{"compound": "chalcopyrite AgAlTe2", "method": "PBEsol, with HSE06's band energies", "acoustic phonon contribution to electron resistivity (to the nearest 5%) [%]": 5, "τ_m (electrons) [fs]": 110, "electron mobility along the highest-mobility axis (full matrix elements) [cm² V⁻¹ s⁻¹]": 1300, "n-type Seebeck coefficient magnitude predicted by that model for 10¹⁸ carriers/cm³ [μV/K]": 220, "electron density-of-states effective mass (HSE06) [m₀]": 0.14, "acoustic-phonon contribution to the hole resistivity, to the nearest 5% [%]": 5}
{"compound": "Mg3TeO6", "space_group": "R3", "system": "carriers: electrons", "method": "PBEsol, with HSE06's band energies", "acoustic phonon contribution to electron resistivity (to the nearest 5%) [%]": 5, "electron density-of-states effective mass (HSE06) [m₀]": 0.45}
{"compound": "K2CaP2O6", "space_group": "No. 12", "method": "PBEsol, with HSE06's band energies", "acoustic phonon contribution to electron resistivity (to the nearest 5%) [%]": 0.00, "τ_m (electrons) [fs]": 8, "electron mobility along the highest-mobility axis (full matrix elements) [cm² V⁻¹ s⁻¹]": 22, "n-type Seebeck coefficient magnitude predicted by that model for 10¹⁸ carriers/cm³ [μV/K]": 410, "electron density-of-states effective mass (HSE06) [m₀]": 0.70, "weighted electron mobility μ(m*_DOS/m_e)^(3/2) [cm² V⁻¹ s⁻¹]": 11}
{"compound": "BaHfN2", "space_group": "No. 129", "method": "PBEsol, with HSE06's band energies", "acoustic phonon contribution to electron resistivity (to the nearest 5%) [%]": 5, "τ_m (electrons) [fs]": 14, "electron mobility along the highest-mobility axis (full matrix elements) [cm² V⁻¹ s⁻¹]": 130, "n-type Seebeck coefficient magnitude predicted by that model for 10¹⁸ carriers/cm³ [μV/K]": 420, "electron density-of-states effective mass (HSE06) [m₀]": 0.93, "acoustic-phonon contribution to the hole resistivity, to the nearest 5% [%]": 5}